DFT results

Vacancy-assisted diffusion of substitutional La on Al sites in corundum aluminum oxide (-3 charge state) was studied in RPA+ on HSE06's orbitals (remark: The lowest form has the vacancy as far from the guest as the definition allows, so they may repel, and be kept together only by the definition; this method missed its lab check), where its migration barrier (in all three dimensions) equals 2.83 eV.